Calculated properties

Cu2LuLaO2S2 (No. 99) by HSE06 hybrid DFT => calculated E_g (direct) 2.43 eV, calculated band gap including spin-orbit coupling 2.43 eV